DFT results

Fr$_2$RuO$_2$F$_4$ (#12) / r2SCAN meta-GGA / n(Ru 4d) per atom summed over filled states 5.4 / VBM-referenced center of mass of the occupied Ru 4d partial DOS -4.39 eV / n(O 2p) per atom summed over filled states 4.6 / VBM-referenced center of mass of the occupied O 2p partial DOS -2.92 eV / n(F 2p) per atom summed over filled states 5.6 / VBM-referenced center of mass of the occupied F 2p partial DOS -3.27 eV
Bi3SbO7 (P-1) / r2SCAN meta-GGA / n(Bi 6s) per atom summed over filled states 1.8 / VBM-referenced center of mass of the occupied Bi 6s partial DOS -8.22 eV / n(Bi 6p) per atom summed over filled states 1.3 / VBM-referenced center of mass of the occupied Bi 6p partial DOS -3.75 eV / n(Sb 5s) per atom summed over filled states 0.7 / VBM-referenced center of mass of the occupied Sb 5s partial DOS -8.30 eV
AgCu5F12 (P-1) / r²SCAN+U / n(Ag 4d) per atom summed over filled states 9.3 / VBM-referenced center of mass of the occupied Ag 4d partial DOS -2.22 eV / n(Cu 3d) per atom summed over filled states 9.1 / VBM-referenced center of mass of the occupied Cu 3d partial DOS -3.01 eV / n(F 2p) per atom summed over filled states 5.7 / VBM-referenced center of mass of the occupied F 2p partial DOS -3.35 eV
ZrNiPtZn (#216) / r2SCAN meta-GGA / n(Zn 3d) per atom summed over filled states 10 / occupied Zn 3d band center relative to the Fermi level -7.30 eV
Ti$_2$Ru$_3$Ge (#65) / r2SCAN meta-GGA / n(Ti 3d) per atom summed over filled states 2.7 / occupied Ti 3d band center relative to the Fermi level -2.97 eV / n(Ru 4d) per atom summed over filled states 7.4 / occupied Ru 4d band center relative to the Fermi level -3.11 eV / n(Ge 4s) per atom summed over filled states 1.3 / occupied Ge 4s band center relative to the Fermi level -10.26 eV
Ba2NiSbN (P4/mmm) / r²SCAN+rVV10 / n(Ba 5p) per atom summed over filled states 6.0 / occupied Ba 5p band center relative to the Fermi level -13.70 eV / n(Ni 3d) per atom summed over filled states 8.6 / occupied Ni 3d band center relative to the Fermi level -2.09 eV / n(Sb 5s) per atom summed over filled states 1.8 / occupied Sb 5s band center relative to the Fermi level -8.54 eV
MnPd3In2 (P4/mmm) / r2SCAN meta-GGA / n(In 5p) per atom summed over filled states 2.2 / occupied In 5p band center relative to the Fermi level -3.85 eV
BaPd$_6$Au$_6$ (#71) / r2SCAN meta-GGA / n(Ba 5p) per atom summed over filled states 6.0 / occupied Ba 5p band center relative to the Fermi level -12.82 eV / n(Pd 4d) per atom summed over filled states 9.4 / occupied Pd 4d band center relative to the Fermi level -2.28 eV / n(Au 5d) per atom summed over filled states 9.8 / occupied Au 5d band center relative to the Fermi level -3.90 eV
YFeW$_2$O$_8$ (#2) / r²SCAN+U / n(Y 4d) per atom summed over filled states 1.1 / VBM-referenced center of mass of the occupied Y 4d partial DOS -5.61 eV / n(Fe 3d) per atom summed over filled states 6.2 / VBM-referenced center of mass of the occupied Fe 3d partial DOS -4.21 eV / n(W 5d) per atom summed over filled states 3.1 / VBM-referenced center of mass of the occupied W 5d partial DOS -6.36 eV
Ba$_2$MnNbO$_6$ (#139) / r²SCAN+U / n(O 2p) per atom summed over filled states 5.1 / VBM-referenced center of mass of the occupied O 2p partial DOS -2.85 eV
PbGaTaO5 (C2/c) / r2SCAN meta-GGA / n(Pb 6s) per atom summed over filled states 1.9 / VBM-referenced center of mass of the occupied Pb 6s partial DOS -5.54 eV / n(Pb 6p) per atom summed over filled states 0.8 / VBM-referenced center of mass of the occupied Pb 6p partial DOS -3.45 eV / n(Ga 4s) per atom summed over filled states 0.5 / VBM-referenced center of mass of the occupied Ga 4s partial DOS -6.34 eV
Sr$_6$Sb$_3$As (#14) / r²SCAN+rVV10 / n(As 4p) per atom summed over filled states 5.0 / VBM-referenced center of mass of the occupied As 4p partial DOS -1.10 eV
Cu5Al2Te7 (C2) / r²SCAN+rVV10 / n(Cu 3d) per atom summed over filled states 9.7 / occupied Cu 3d band center relative to the Fermi level -2.47 eV / n(Al 3p) per atom summed over filled states 1.8 / n(Te 5s) per atom summed over filled states 1.7 / occupied Te 5s band center relative to the Fermi level -11.42 eV / n(Te 5p) per atom summed over filled states 4.5
Ce$_2$NiB$_{10}$ (#55) / r2SCAN meta-GGA / n(Ce 5d) per atom summed over filled states 1.9 / occupied Ce 5d band center relative to the Fermi level -4.20 eV / n(Ce 4f) per atom summed over filled states 1.1 / occupied Ce 4f band center relative to the Fermi level -0.73 eV / n(Ni 3d) per atom summed over filled states 8.6 / occupied Ni 3d band center relative to the Fermi level -3.02 eV
YMgPdGa (F-43m) / r2SCAN meta-GGA / n(Ga 4p) per atom summed over filled states 2.7 / occupied Ga 4p band center relative to the Fermi level -2.18 eV
YCo$_2$SnC (#63) / r2SCAN meta-GGA / n(Y 4d) per atom summed over filled states 2.1 / n(Co 3d) per atom summed over filled states 7.9 / occupied Co 3d band center relative to the Fermi level -1.96 eV / n(Sn 5s) per atom summed over filled states 1.4 / occupied Sn 5s band center relative to the Fermi level -8.20 eV / n(Sn 5p) per atom summed over filled states 3.0
Sr$_2$NiRhO$_5$ (#9) / r²SCAN+U / n(Ni 3d) per atom summed over filled states 8.1 / VBM-referenced center of mass of the occupied Ni 3d partial DOS -3.76 eV / n(Rh 4d) per atom summed over filled states 7.1 / VBM-referenced center of mass of the occupied Rh 4d partial DOS -2.98 eV / n(O 2p) per atom summed over filled states 5.1 / VBM-referenced center of mass of the occupied O 2p partial DOS -2.97 eV
CaNi$_2$Al$_2$ (#129) / r2SCAN meta-GGA / n(Ni 3d) per atom summed over filled states 9.0 / occupied Ni 3d band center relative to the Fermi level -1.98 eV / n(Al 3p) per atom summed over filled states 2.5 / occupied Al 3p band center relative to the Fermi level -2.84 eV
Cs2Nb4O11 (Imma) / r2SCAN meta-GGA / n(Cs 5p) per atom summed over filled states 6.0 / VBM-referenced center of mass of the occupied Cs 5p partial DOS -6.39 eV / n(Nb 4d) per atom summed over filled states 2.5 / VBM-referenced center of mass of the occupied Nb 4d partial DOS -3.31 eV / n(O 2p) per atom summed over filled states 4.9 / VBM-referenced center of mass of the occupied O 2p partial DOS -1.98 eV
NbMo4Cr (P4/mmm) / r2SCAN meta-GGA / n(Nb 4d) per atom summed over filled states 4.2 / occupied Nb 4d band center relative to the Fermi level -2.47 eV / n(Mo 4d) per atom summed over filled states 5.2 / occupied Mo 4d band center relative to the Fermi level -2.64 eV / n(Cr 3d) per atom summed over filled states 5.0 / occupied Cr 3d band center relative to the Fermi level -2.17 eV
ScRuGa$_2$ (#11) / r2SCAN meta-GGA / n(Sc 3d) per atom summed over filled states 1.8 / occupied Sc 3d band center relative to the Fermi level -2.11 eV / n(Ru 4d) per atom summed over filled states 7.5 / occupied Ru 4d band center relative to the Fermi level -2.26 eV / n(Ga 4s) per atom summed over filled states 1.1 / occupied Ga 4s band center relative to the Fermi level -6.97 eV
Ag$_2$Au$_3$Sb (#65) / r2SCAN meta-GGA / n(Sb 5p) per atom summed over filled states 3.6 / occupied Sb 5p band center relative to the Fermi level -3.94 eV
MnIrS$_3$ (#148) / r2SCAN meta-GGA / n(Mn 3d) per atom summed over filled states 5.3 / occupied Mn 3d band center relative to the Fermi level -3.38 eV / n(Ir 5d) per atom summed over filled states 7.5 / occupied Ir 5d band center relative to the Fermi level -3.29 eV / n(S 3p) per atom summed over filled states 4.6 / occupied S 3p band center relative to the Fermi level -4.04 eV
Pt$_5$AgSi (#123) / r2SCAN meta-GGA / n(Pt 5d) per atom summed over filled states 9.0 / occupied Pt 5d band center relative to the Fermi level -3.12 eV / n(Ag 4d) per atom summed over filled states 9.8 / occupied Ag 4d band center relative to the Fermi level -4.37 eV / n(Si 3p) per atom summed over filled states 2.7 / occupied Si 3p band center relative to the Fermi level -5.34 eV
Hf$_2$Cr$_3$Al (#166) / r2SCAN meta-GGA / n(Hf 5d) per atom summed over filled states 3.0 / occupied Hf 5d band center relative to the Fermi level -1.75 eV / n(Cr 3d) per atom summed over filled states 5.0 / occupied Cr 3d band center relative to the Fermi level -2.02 eV / n(Al 3p) per atom summed over filled states 2.5 / occupied Al 3p band center relative to the Fermi level -2.88 eV
CsPbF$_3$ (#161) / r2SCAN meta-GGA / n(Cs 5p) per atom summed over filled states 5.9 / VBM-referenced center of mass of the occupied Cs 5p partial DOS -7.14 eV / n(Pb 6s) per atom summed over filled states 1.8 / VBM-referenced center of mass of the occupied Pb 6s partial DOS -5.31 eV / n(Pb 6p) per atom summed over filled states 0.7 / VBM-referenced center of mass of the occupied Pb 6p partial DOS -3.94 eV
tetragonal BiCoLa₂Y (P4/mmm, tetragonal) / r²SCAN+rVV10 / n(La 5d) per atom summed over filled states 2.4 / occupied La 5d band center relative to the Fermi level -2.18 eV / n(La 4f) per atom summed over filled states 0.3 / occupied La 4f band center relative to the Fermi level -1.60 eV / n(Y 4d) per atom summed over filled states 1.8 / occupied Y 4d band center relative to the Fermi level -2.07 eV
Pt$_5$CdGe (#123) / r2SCAN meta-GGA / n(Ge 4p) per atom summed over filled states 2.8 / occupied Ge 4p band center relative to the Fermi level -4.66 eV
BiGeSbO$_6$ (#163) / r2SCAN meta-GGA / n(Ge 4p) per atom summed over filled states 0.9 / VBM-referenced center of mass of the occupied Ge 4p partial DOS -5.07 eV / n(Sb 5s) per atom summed over filled states 0.7 / VBM-referenced center of mass of the occupied Sb 5s partial DOS -8.59 eV / n(Sb 5p) per atom summed over filled states 1.1 / VBM-referenced center of mass of the occupied Sb 5p partial DOS -5.17 eV
La$_2$MgAu$_4$Zn$_3$ (#115) / r2SCAN meta-GGA / n(Zn 3d) per atom summed over filled states 10 / occupied Zn 3d band center relative to the Fermi level -7.47 eV
Y2In2Al (C2/m) / r2SCAN meta-GGA / n(Y 4d) per atom summed over filled states 2.0 / occupied Y 4d band center relative to the Fermi level -1.64 eV / n(In 5s) per atom summed over filled states 1.1 / occupied In 5s band center relative to the Fermi level -5.95 eV / n(In 5p) per atom summed over filled states 2.3 / occupied In 5p band center relative to the Fermi level -2.38 eV
LaAu$_2$GaAl (#129) / r2SCAN meta-GGA / n(La 5d) per atom summed over filled states 2.2 / occupied La 5d band center relative to the Fermi level -2.37 eV / n(La 4f) per atom summed over filled states 0.2 / occupied La 4f band center relative to the Fermi level -1.98 eV / n(Au 5d) per atom summed over filled states 9.5 / occupied Au 5d band center relative to the Fermi level -5.29 eV